{"compound": "TaMoFe4", "space_group": "F-43m", "method": "DFT (r2SCAN)", "energy above hull [meV/atom]": 77, "cohesive energy [eV/atom]": 5.37, "states at Fermi level [per eV per atom]": 0.55, "unenhanced Sommerfeld coefficient [mJ/(mol K²)]": 7.80, "density [g/cm³]": 10.47, "formation energy with spin-orbit coupling [eV/atom]": 0.005}